Simulation summary

Q: What does r2SCAN meta-GGA give for Pd5 V3 (Cmmm, #65)?
A: The mean Bader charge (V) is 1.09 e and the mean Bader charge (Pd) is -0.65 e.

Task: estimate the r2SCAN+U result for Cl6 K2 Pu1 (C2/m, #12).
Answer: mean Bader charge (K) 0.89 e, mean Bader charge (Pu) 2.27 e and mean Bader charge (Cl) -0.68 e

Q: What does r2SCAN meta-GGA give for In1 Mo1 O6 Sb1 (P4₂nm, #102)?
A: The mean Bader charge (In) is 2.04 e, the mean Bader charge (Mo) is 2.37 e, the mean Bader charge (Sb) is 3.04 e and the mean Bader charge (O) is -1.24 e.

Task: estimate the r2SCAN meta-GGA result for Cd1 F9 K3 Zn2 (P-3m1, #164).
Answer: mean Bader charge (K) 0.90 e, mean Bader charge (Cd) 1.49 e, mean Bader charge (Zn) 1.52 e and mean Bader charge (F) -0.80 e

Task: estimate the r2SCAN meta-GGA result for Mo6 Pr1 S8 (R-3, #148).
Answer: mean Bader charge (Pr) 2.02 e, mean Bader charge (Mo) 0.99 e and mean Bader charge (S) -0.99 e

Task: estimate the r2SCAN meta-GGA result for Ge3 Hf5 (P6₃/mcm, #193).
Answer: mean Bader charge (Hf) 1.13 e and mean Bader charge (Ge) -1.88 e

Task: estimate the r2SCAN+rVV10 result for Al1 As4 Sn2 Zn1 (I-42m, #121).
Answer: mean Bader charge (Zn) 0.59 e, mean Bader charge (Al) 2.04 e, mean Bader charge (Sn) 0.75 e and mean Bader charge (As) -1.03 e

Task: estimate the r2SCAN meta-GGA result for C40 VSi2 (P6222).
Answer: mean Bader charge (V) 0.89 e and mean Bader charge (Si) -0.44 e

Task: estimate the r2SCAN meta-GGA result for ZnBeF4 (I-4).
Answer: mean Bader charge (Zn) 1.52 e, mean Bader charge (Be) 1.78 e and mean Bader charge (F) -0.83 e

Task: estimate the r2SCAN meta-GGA result for Pt2GaSb (P-6m2).
Answer: mean Bader charge (Pt) -0.79 e, mean Bader charge (Ga) 0.79 e and mean Bader charge (Sb) 0.79 e

Q: What does r2SCAN+rVV10 give for C10H16N4O7Zn (P-1)?
A: The mean Bader charge (N) is -1.26 e, the mean Bader charge (H) is 0.38 e, the mean Bader charge (Zn) is 1.28 e, the mean Bader charge (C) is 0.66 e and the mean Bader charge (O) is -1.28 e.

Task: estimate the r2SCAN+U result for Mn2Fe3W(PO4)6 (R3).
Answer: mean Bader charge (Mn) 1.64 e, mean Bader charge (Fe) 2.07 e, mean Bader charge (W) 3.00 e, mean Bader charge (P) 3.90 e and mean Bader charge (O) -1.50 e

Task: estimate the r2SCAN meta-GGA result for As2 Hf1 Sc1 Ti2 (I4mm, #107).
Answer: mean Bader charge (Sc) 1.47 e, mean Bader charge (Hf) 1.17 e, mean Bader charge (Ti) 0.69 e and mean Bader charge (As) -2.02 e

Task: estimate the r2SCAN meta-GGA result for Ba2Pt4GaSn3 (P-4m2).
Answer: mean Bader charge (Ba) 1.31 e, mean Bader charge (Pt) -1.17 e, mean Bader charge (Ga) 0.43 e and mean Bader charge (Sn) 0.55 e

Task: estimate the r2SCAN meta-GGA result for Nb4 Si3 Ta1 (I4/mcm, #140).
Answer: mean Bader charge (Ta) 0.57 e, mean Bader charge (Nb) 0.79 e and mean Bader charge (Si) -1.24 e

Q: What does r2SCAN meta-GGA give for Al3 B1 Ta5 (P6₃/mcm, #193)?
A: The mean Bader charge (Ta) is 0.42 e, the mean Bader charge (Al) is -0.17 e and the mean Bader charge (B) is -1.59 e.

Task: estimate the r2SCAN meta-GGA result for Au4 Ba1 La3 (Pm, #6).
Answer: mean Bader charge (Ba) 1.17 e, mean Bader charge (La) 1.47 e and mean Bader charge (Au) -1.40 e

Task: estimate the r2SCAN meta-GGA result for N1 Nb1 O1 (C2/m, #12).
Answer: mean Bader charge (Nb) 2.69 e, mean Bader charge (O) -1.19 e and mean Bader charge (N) -1.50 e

Q: What does r2SCAN+rVV10 give for Ca3 P1 Sb1 (C2/m, #12)?
A: The mean Bader charge (Ca) is 1.38 e, the mean Bader charge (Sb) is -2.08 e and the mean Bader charge (P) is -2.07 e.

Q: What does r2SCAN meta-GGA give for Co5Ge7 (I4mm)?
A: The mean Bader charge (Co) is -0.25 e and the mean Bader charge (Ge) is 0.18 e.

Task: estimate the r2SCAN+U result for F6 Ni1 Zr1 (R-3, #148).
Answer: mean Bader charge (Ni) 1.55 e, mean Bader charge (Zr) 2.91 e and mean Bader charge (F) -0.74 e

Q: What does r2SCAN+rVV10 give for Br8 Hg2 In1 K1 (P-1, #2)?
A: The mean Bader charge (K) is 0.85 e, the mean Bader charge (Hg) is 0.73 e, the mean Bader charge (In) is 1.52 e and the mean Bader charge (Br) is -0.48 e.

Q: What does r2SCAN+rVV10 give for LiCaBi (Pnma)?
A: The mean Bader charge (Li) is 0.85 e, the mean Bader charge (Ca) is 1.38 e and the mean Bader charge (Bi) is -2.24 e.

Q: What does r2SCAN meta-GGA give for Mn1 Sb1 Ti1 (Pnma, #62)?
A: The mean Bader charge (Ti) is 1.15 e, the mean Bader charge (Mn) is 0.19 e and the mean Bader charge (Sb) is -1.34 e.

Q: What does r2SCAN+U+rVV10 give for Cl6 Cr1 Cu1 K1 (C2, #5)?
A: The mean Bader charge (K) is 0.88 e, the mean Bader charge (Cu) is 1.05 e, the mean Bader charge (Cr) is 1.67 e and the mean Bader charge (Cl) is -0.60 e.

Task: estimate the r2SCAN+U result for Cr2 O14 P4 Sr1 (P-1, #2).
Answer: mean Bader charge (Sr) 1.72 e, mean Bader charge (Cr) 2.01 e, mean Bader charge (P) 3.89 e and mean Bader charge (O) -1.52 e

Q: What does r2SCAN meta-GGA give for Ge3 Li2 Sr2 (Cmcm, #63)?
A: The mean Bader charge (Li) is 0.85 e, the mean Bader charge (Sr) is 1.35 e and the mean Bader charge (Ge) is -1.46 e.

Q: What does r2SCAN meta-GGA give for Au1 Sn1 Sr2 (P2₁/m, #11)?
A: The mean Bader charge (Sr) is 1.36 e, the mean Bader charge (Au) is -1.44 e and the mean Bader charge (Sn) is -1.27 e.

Q: What does r2SCAN meta-GGA give for Ca1 Mg7 O24 Si8 (P1, #1)?
A: The mean Bader charge (Ca) is 1.61 e, the mean Bader charge (Mg) is 1.77 e, the mean Bader charge (Si) is 3.32 e and the mean Bader charge (O) is -1.69 e.

Task: estimate the r2SCAN+U result for Ce2 O12 W3 (C2/c, #15).
Answer: mean Bader charge (Ce) 2.30 e, mean Bader charge (W) 3.08 e and mean Bader charge (O) -1.15 e

Task: estimate the r2SCAN meta-GGA result for Ge3 In3 La2 (Pmmm, #47).
Answer: mean Bader charge (La) 1.32 e, mean Bader charge (In) -0.14 e and mean Bader charge (Ge) -0.74 e

Q: What does r2SCAN+rVV10 give for Cl5 H1 Hg1 Rb2 (Cmc2₁, #36)?
A: The mean Bader charge (Rb) is 0.86 e, the mean Bader charge (Hg) is 0.93 e, the mean Bader charge (H) is 0.40 e and the mean Bader charge (Cl) is -0.61 e.